When BLiSi (F-43m) is calculated with a learned potential, harmonic, at constant volume, without any electrons' part, on a structure that the potential relaxed and DFT didn't, the harmonic phonon heat capacity at 298 K calculated with a machine-learned potential is 48.3 J/(mol K). We ran DFT (r2SCAN) on Pd2Zn (Pnma) and found that its Cv (T = 50 K) is 25.2 J/(mol K), its Cv (T = 100 K) is 52.5 J/(mol K), its Cv (T = 200 K) is 67.8 J/(mol K), its Cv (T = 298 K) is 71.4 J/(mol K), its Cv (T = 600 K) is 74.1 J/(mol K) and its Cv (T = 1000 K) is 74.4 J/(mol K). We ran r2SCAN+U on CoO24P6Ti4 (R-3) and found that its vibrational contribution to the entropy at 50 K is 32 J/(mol K), its vibrational contribution to the entropy at 100 K is 122 J/(mol K), its vibrational contribution to the entropy at 200 K is 343 J/(mol K), its vibrational contribution to the entropy at 298 K is 539 J/(mol K), its vibrational contribution to the entropy at 600 K is 1001 J/(mol K) and its vibrational contribution to the entropy at 1000 K is 1407 J/(mol K). When Cu2LaNi (P-1) is calculated with DFT (r2SCAN), the E_hull is 21 meV atom⁻¹, the crystal binding energy relative to isolated atoms is 4.28 eV atom⁻¹, the density of states at the Fermi energy is 0.52 per eV per atom, the band-structure Sommerfeld coefficient γ_band is 4.88 mJ/(mol K²) and the calculated density is 7.91 g cm⁻³. We ran DFT (r2SCAN) on Mo5Si2V (P-4m2) and found that its E_hull is 0.0 meV atom⁻¹, its crystal binding energy relative to isolated atoms is 5.67 eV atom⁻¹, its density of states at the Fermi energy is 0.48 per eV per atom, its band-structure Sommerfeld coefficient γ_band is 9.04 mJ/(mol K²) and its calculated density is 8.54 g cm⁻³. When Sc4CoAg3 (P4/mmm) is calculated with DFT (r2SCAN), the E_hull is 12 meV atom⁻¹, the crystal binding energy relative to isolated atoms is 3.96 eV atom⁻¹, the density of states at the Fermi energy is 0.66 per eV per atom, the band-structure Sommerfeld coefficient γ_band is 12.48 mJ/(mol K²) and the calculated density is 6.19 g cm⁻³. We ran DFT (r2SCAN) on BaGa6Pt (P4/mmm) and found that its E_hull is 0.0 meV atom⁻¹, its crystal binding energy relative to isolated atoms is 3.66 eV atom⁻¹, its density of states at the Fermi energy is 0.28 per eV per atom, its band-structure Sommerfeld coefficient γ_band is 5.20 mJ/(mol K²), its calculated density is 7.72 g cm⁻³ and its formation energy per atom including spin-orbit coupling is -0.560 eV atom⁻¹. We ran DFT (r2SCAN) on Mo2VW2 (C2/m) and found that its E_hull is 19 meV atom⁻¹, its crystal binding energy relative to isolated atoms is 6.45 eV atom⁻¹, its density of states at the Fermi energy is 0.43 per eV per atom, its band-structure Sommerfeld coefficient γ_band is 5.10 mJ/(mol K²), its calculated density is 13.28 g cm⁻³ and its formation energy per atom including spin-orbit coupling is -0.067 eV atom⁻¹. We ran DFT (r2SCAN) on LaNiSn2 (Cmcm) and found that its Cv (T = 50 K) is 42.4 J/(mol K), its Cv (T = 100 K) is 74.8 J/(mol K), its Cv (T = 200 K) is 92.0 J/(mol K), its Cv (T = 298 K) is 96.0 J/(mol K), its Cv (T = 600 K) is 98.8 J/(mol K) and its Cv (T = 1000 K) is 99.6 J/(mol K). When AuHf (P4/nmm) is calculated with DFT (r2SCAN), the Cv (T = 50 K) is 24.0 J/(mol K), the Cv (T = 100 K) is 40.4 J/(mol K), the Cv (T = 200 K) is 47.2 J/(mol K), the Cv (T = 298 K) is 48.6 J/(mol K), the Cv (T = 600 K) is 49.6 J/(mol K) and the Cv (T = 1000 K) is 49.8 J/(mol K). When Nb3NiAl3Ge2 (P-62m) is calculated with DFT (r2SCAN), the E_hull is 86 meV atom⁻¹, the crystal binding energy relative to isolated atoms is 5.17 eV atom⁻¹, the density of states at the Fermi energy is 0.26 per eV per atom, the band-structure Sommerfeld coefficient γ_band is 5.58 mJ/(mol K²) and the calculated density is 6.86 g cm⁻³. We ran r2SCAN+rVV10 on amorphous Si oxynitride with 90% N (remark: a learned potential made the glass) and found that its vibrational entropy (300 K) is 1.202 k_B per atom and its phonon zero-point energy is 111 meV atom⁻¹. When Al4Au3Ba2Ga (P-4m2) is calculated with DFT (r2SCAN), the E_hull is 33 meV atom⁻¹, the crystal binding energy relative to isolated atoms is 3.75 eV atom⁻¹, the density of states at the Fermi energy is 0.53 per eV per atom, the band-structure Sommerfeld coefficient γ_band is 12.4 mJ/(mol K²), the calculated density is 7.65 g cm⁻³ and the formation energy per atom including spin-orbit coupling is -0.613 eV atom⁻¹. We ran PBEsol+DMFT on TaCo2In (P4/mmm) and found that its Sommerfeld coefficient γ is 25.320 mJ/(mol K²). When B2NiO6Sn (R-3) is calculated with r2SCAN, quasi-harmonic to first order, at constant pressure, with the electrons' part, if any, the r2SCAN isobaric heat capacity at 300 K is 156 J/(mol K). When GdH6NaRh (F-43m) is calculated with DFT (r2SCAN), the E_hull is 2 meV atom⁻¹, the crystal binding energy relative to isolated atoms is 3.24 eV atom⁻¹, the density of states at the Fermi energy is 0.18 per eV per atom, the band-structure Sommerfeld coefficient γ_band is 3.69 mJ/(mol K²) and the calculated density is 5.44 g cm⁻³. When BeCl3Cs (C2/m) is calculated with r2SCAN+rVV10, the vibrational contribution to the entropy at 50 K is 34.0 J/(mol K), the vibrational contribution to the entropy at 100 K is 77.0 J/(mol K), the vibrational contribution to the entropy at 200 K is 138.0 J/(mol K), the vibrational contribution to the entropy at 298 K is 180.0 J/(mol K), the vibrational contribution to the entropy at 600 K is 261.5 J/(mol K) and the vibrational contribution to the entropy at 1000 K is 323.5 J/(mol K). When Co9NbV2 (P4/mmm) is calculated with DFT (r2SCAN), the E_hull is 48 meV atom⁻¹, the crystal binding energy relative to isolated atoms is 4.88 eV atom⁻¹, the density of states at the Fermi energy is 0.57 per eV per atom, the band-structure Sommerfeld coefficient γ_band is 16.1 mJ/(mol K²) and the calculated density is 8.96 g cm⁻³. We ran DFT (r2SCAN) on HfAg2Zn3 (P6/mmm) and found that its E_hull is 150 meV atom⁻¹, its crystal binding energy relative to isolated atoms is 2.77 eV atom⁻¹, its density of states at the Fermi energy is 0.30 per eV per atom, its band-structure Sommerfeld coefficient γ_band is 4.26 mJ/(mol K²), its calculated density is 9.87 g cm⁻³ and its formation energy per atom including spin-orbit coupling is -0.013 eV atom⁻¹. We ran PBEsol+DMFT on CoNi2Pt3Ti3 (Imm2) and found that its Sommerfeld coefficient γ is 32.022 mJ/(mol K²). We ran DFT (r2SCAN) on Au8BaBi3 (P3m1) and found that its E_hull is 71 meV atom⁻¹, its crystal binding energy relative to isolated atoms is 3.20 eV atom⁻¹, its density of states at the Fermi energy is 0.23 per eV per atom, its band-structure Sommerfeld coefficient γ_band is 6.6 mJ/(mol K²), its calculated density is 14.29 g cm⁻³ and its formation energy per atom including spin-orbit coupling is -0.154 eV atom⁻¹. When AlCr4MnS8 (F-43m) is calculated with DFT (r2SCAN), the E_hull is 18 meV atom⁻¹, the crystal binding energy relative to isolated atoms is 4.26 eV atom⁻¹, the density of states at the Fermi energy is 0.35 per eV per atom, the band-structure Sommerfeld coefficient γ_band is 11.5 mJ/(mol K²) and the calculated density is 3.58 g cm⁻³. When melt-quenched amorphous B42C58 (1.859 g/cm3) is calculated with r2SCAN+rVV10 (remark: a learned potential made the glass), the vibrational entropy (300 K) is 0.904 k_B per atom and the phonon zero-point energy is 136 meV atom⁻¹. We ran PBEsol+DMFT on NbPt4Zn3 (I4/mmm) and found that its Sommerfeld coefficient γ is 14.200 mJ/(mol K²). We ran DFT (r2SCAN) on Au4Ba2Ca3 (P21/c) and found that its E_hull is 0.0 meV atom⁻¹, its crystal binding energy relative to isolated atoms is 3.45 eV atom⁻¹, its density of states at the Fermi energy is 0.54 per eV per atom, its band-structure Sommerfeld coefficient γ_band is 11.52 mJ/(mol K²), its calculated density is 7.39 g cm⁻³ and its formation energy per atom including spin-orbit coupling is -0.790 eV atom⁻¹. We ran DFT (r2SCAN) on Ag6AlF12 (R-3) and found that its Cv (T = 50 K) is 142 J/(mol K), its Cv (T = 100 K) is 264 J/(mol K), its Cv (T = 200 K) is 380 J/(mol K), its Cv (T = 298 K) is 424 J/(mol K), its Cv (T = 600 K) is 460 J/(mol K) and its Cv (T = 1000 K) is 469 J/(mol K). We ran DFT (r2SCAN) on O8P2Pb3 (C2/c) and found that its vibrational contribution to the entropy at 50 K is 57 J/(mol K), its vibrational contribution to the entropy at 100 K is 133 J/(mol K), its vibrational contribution to the entropy at 200 K is 247 J/(mol K), its vibrational contribution to the entropy at 298 K is 334 J/(mol K), its vibrational contribution to the entropy at 600 K is 519 J/(mol K) and its vibrational contribution to the entropy at 1000 K is 672 J/(mol K). When O8P2Pb3 (C2/c) is measured, the standard entropy is 84.45 cal/(mol K) (single crystal, 298 K). We ran DFT (r2SCAN) on Pd8Al21 with Ga on 21 of 42 Al sites (remark: it fails the test of stability) and found that its volume change vs. the unreacted elements is -6.35 %, its formation energy (E_form) is -0.467 eV/atom and its formation energy relative to competing phases is 0.075 eV/atom. When OTi2Zr (Imma) is calculated with PBEsol+DMFT (remark: doubtful: the cells may differ in a second way, such as a distortion that only some of them made, so their differences needn't come from the stated change), the Sommerfeld coefficient γ is 4.824 mJ/(mol K²). When Bi2F12K5 (C2/m) is calculated with DFT (r2SCAN), the E_hull is 74 meV atom⁻¹, the crystal binding energy relative to isolated atoms is 3.73 eV atom⁻¹, the density of states at the Fermi energy is 0.21 per eV per atom, the band-structure Sommerfeld coefficient γ_band is 9.5 mJ/(mol K²), the calculated density is 4.09 g cm⁻³ and the formation energy per atom including spin-orbit coupling is -2.644 eV atom⁻¹. We ran DFT (r2SCAN) on Sc4SeS3 (Pm-3m) and found that its E_hull is 62 meV atom⁻¹, its crystal binding energy relative to isolated atoms is 5.45 eV atom⁻¹, its density of states at the Fermi energy is 0.54 per eV per atom, its band-structure Sommerfeld coefficient γ_band is 10.24 mJ/(mol K²) and its calculated density is 4.01 g cm⁻³. When BiGaPd2Zr2 (I-42d) is calculated with DFT (r2SCAN), the vibrational contribution to the entropy at 50 K is 21.6 J/(mol K), the vibrational contribution to the entropy at 100 K is 74.4 J/(mol K), the vibrational contribution to the entropy at 200 K is 159.0 J/(mol K), the vibrational contribution to the entropy at 298 K is 214.2 J/(mol K), the vibrational contribution to the entropy at 600 K is 316.8 J/(mol K) and the vibrational contribution to the entropy at 1000 K is 392.4 J/(mol K).